First-principles data

We ran hybrid DFT (HSE06) on the Ga₂GeTe (1 1 0) surface in I4̄2d (top layer Ga, then GeTe, from the bulk band edges) and found that its surface electron affinity is 3.8 eV.
When the (010) surface of FeNbO4 in C2/m (ending in half a plane of FeNbO4 over FeNbO4, from the bulk band edges) is calculated with hybrid DFT (HSE06), the surface electron affinity is 4.0 eV.
We ran hybrid DFT (HSE06) on the (001) surface of RbH2PO2 in Pnma (ending in 2 H over Rb, from the bulk band edges) and found that its surface electron affinity is -0.2 eV.
We ran hybrid DFT (HSE06) on the blödite-type Na₂Ni(SO₄)₂·4H₂O (0 1 0) surface (top layer O, then O, S (out of SO), OH, O (out of SO), H, OH and Na, from the bulk band edges) and found that its surface electron affinity is 4.0 eV.